Computed values

Ca2Pd2Sn (Fdd2)
functional: DFT (r2SCAN)
resistivity × MFP, worst axis: 172 ×10⁻¹⁶ Ω m²

orthorhombic Sr2AgAs (strontium silver arsenide) (No. 38)
functional: r2SCAN+rVV10
resistivity × MFP, worst axis: 631 ×10⁻¹⁶ Ω m²